First-principles data

r2SCAN meta-GGA gives Pd<sub>7</sub>Cu<sub>4</sub>Sn (space group No. 164) a calculated band-gap energy (incl. SOC) of 0.00 eV. HSE06 hybrid DFT gives a statistically disordered mixed crystal of CuGa<sub>0.375</sub>Al<sub>0.625</sub>Se<sub>2</sub> (space group No. 122) a calculated band-gap energy (incl. SOC) of 1.84 eV and a calculated band gap bowing parameter of 0.30 eV. HSE06+D3 gives Ga12PoS11 (space group P321) a calculated band-gap energy (incl. SOC) of 1.68 eV, a density ρ of 4.43 g cm⁻³ and a formation energy ΔE<sub>cp</sub> relative to the most competing phases of 18 meV/atom. HSE06 hybrid DFT predicts that NiPdCuSb (space group No. 216) has a calculated band-gap energy (incl. SOC) of 0.00 eV. HSE06 hybrid DFT gives a random alloy of WS1.778Se0.222 (space group P63/mmc) a calculated band-gap energy (incl. SOC) of 1.52 eV, a smallest vertical energy gap at the Brillouin-zone points calculated of 2.20 eV and a calculated band gap bowing parameter of -0.02 eV. r2SCAN meta-GGA predicts that Sc4Ru2ZnSn (space group R-3m) has a calculated band-gap energy (incl. SOC) of 0.00 eV. r²SCANh predicts that AgIn8GaAl6O24 (space group P3m1) has a calculated band-gap energy (incl. SOC) of 1.36 eV, a density ρ of 6.14 g cm⁻³ and a formation energy ΔE<sub>cp</sub> relative to the most competing phases of 81 meV/atom. dielectric-dependent hybrid r²SCAN predicts that magnesium germanium arsenide (MgGeAs<sub>2</sub>) (space group No. 122) has a calculated fundamental gap including SOC of 1.71 eV. r2SCAN meta-GGA gives Ni2MnTe3 (space group C2/m) a calculated band-gap energy (incl. SOC) of 0.00 eV. r2SCAN meta-GGA predicts that HfNi<sub>3</sub> (space group No. 166) has a calculated band-gap energy (incl. SOC) of 0.00 eV. r2SCAN meta-GGA gives W<sub>2</sub>FeB<sub>2</sub> (space group No. 127) a calculated band-gap energy (incl. SOC) of 0.00 eV. r2SCAN meta-GGA gives AgAu<sub>4</sub>In (space group No. 12) a calculated band-gap energy (incl. SOC) of 0.00 eV. r2SCAN meta-GGA gives Y<sub>2</sub>Ni<sub>4</sub>SbAs<sub>3</sub> (space group No. 115) a calculated band-gap energy (incl. SOC) of 0.00 eV. r2SCAN meta-GGA predicts that PdPtSb2 (space group P-3m1) has a calculated band-gap energy (incl. SOC) of 0.00 eV. r2SCAN meta-GGA predicts that Pd<sub>2</sub>Pt<sub>6</sub>Cu (space group No. 187) has a calculated band-gap energy (incl. SOC) of 0.00 eV. r2SCAN meta-GGA gives Y<sub>4</sub>PtSe<sub>3</sub> (space group No. 139) a calculated band-gap energy (incl. SOC) of 0.00 eV.